compound, space group, system, method, remark, result
YB3H12, Fm-3c, Ge substitutional on B (GeB), HSE06, further charges may be stable, transition level above valence band (+1/-1) 4.76 eV; transition level below conduction band (+1/-1) 1.13 eV
Fe2SrO4, Imma, -, PBEsol, -, shear modulus (Hill average) 46.12 GPa; Young's modulus (Hill average) 123.4 GPa; largest spin moment on one atom 3.414 μB; Poisson's ratio (Hill average) 0.338; longitudinal speed of sound in a polycrystal 6.102 km/s; transverse speed of sound in a polycrystal 3.020 km/s